Compound  Space group  System  Theory  Remark  Result
SrSc2F8  C2/m  interstitial Sc, in the growth that favours it most  r2SCAN with HSE06 band edges  -  formation energy at the VBM for charge state +3 -15.80 eV; formation energy at the VBM for charge state +2 -9.81 eV; formation energy at the VBM for charge state +1 -2.88 eV; formation energy at the VBM for charge state 0 4.25 eV
AuOF  R-3  F on O's site  r2SCAN with HSE06 band edges  -  charge-state transition level (+/0) referenced to the VBM 1.87 eV; donor ionization energy (+/0) 1.36 eV; acceptor ionization energy (0/−) 2.82 eV; charge-state transition level (0/−) under the CBM 0.41 eV
Sn₂GeTe₃  Pm  -  HSE06  -  calculated Eg^dir 0.28 eV; calculated band gap with SOC 0.15 eV; calculated direct gap Eg,dir with spin-orbit coupling included 0.15 eV
NaNi(CO3)2  R-3  -  r2SCAN+U  -  CIE L* 27; redness (a*) 9; colour coordinate b* -7; chroma in the CIE L*a*b* colour space 11
ZnPt(CN)₄ (zinc platinocyanide)  P4₂/mcm  (100) surface, terminated by half a layer of Zn over 2 N  r2SCAN  -  calculated surface electronic gap 4.46 eV
CsPt3In4Ga  P6/mmm  -  r2SCAN+rVV10  -  mass density 8.41 g/cm3; formation energy with respect to competing phases 133 meV per atom; atomisation energy per atom 4.06 eV per atom; total density of states (TDOS) at EF 0.18 per eV per atom
Fe₂PbTlI₈  P1  -  r2SCAN+U+rVV10  -  E_hull 88 meV per atom; mass density 5.11 g/cm3; formation energy with SOC -0.396 eV per atom
Os₄TaTi₅  P4/mmm  -  r2SCAN+DMFT at 600 K with a fixed double counting  -  spectral weight on magnetic ions normalised to the total at the poorer edge of the DMFT energy gap, assigned 0 if there is no gap or a broad band sets it 0.00 %
Al₄PtRu₃  R3̄m  -  r2SCAN  -  reflectivity (450 nm) 43 %; reflectivity (550 nm) 39 %; reflectivity (633 nm) 34 %; reflectivity (650 nm) 33 %
BeSO₄ (anhydrous beryllium sulfate)  I4̄  -  r2SCAN  -  mean Be on-site force constant 254 N/m; mean S on-site force constant 1326 N/m; mean O on-site force constant 421 N/m
Sn₃H₁₂GaN  R3m  -  vdW-DF2  -  conduction-band effective mass 0.51 mₑ
C40 moly disilicide  -  Si vacancy, under the most favorable growth conditions for the defect  r2SCAN with HSE06 band edges  further charges may be stable  formation energy (EF = Eg/2) -0.45 eV
Ni8Si2As  C2/m  -  r2SCAN  -  interband ε2 at 3 eV 9.6; interband ε2 at 5 eV 8.1
MoTaSnSe6  P3m1  -  r2SCAN+rVV10  -  lowest ω_opt(Γ) (< 0 if imaginary) 19.97 cm⁻¹
Mn₄Se₃S₂  C2/m  -  r2SCAN  -  bulk modulus 58 GPa
CuDy₃SiSe₇  P6₃  -  r2SCAN  without LO-TO splitting  highest-frequency Γ mode without LO–TO splitting 447 cm⁻¹